Computed values

## TaNb₂Mo₂W intermetallic [C2/m]
WC results
remark: doubtful: it includes the strain energy of another functional's geometry
mixing energy relative to TaNb₂Mo₃ and TaNb₂W₃ in the P2/m structure: -1.468 meV/atom